Calculated properties

1. YCr0.75P0.25O4 (I4_122), random alloy: r2SCAN+U mean atomic volume 13 A^3/atom
2. SrGdAgSe2S (Cmcm): HSE06 calculated E_g^dir 2.63 eV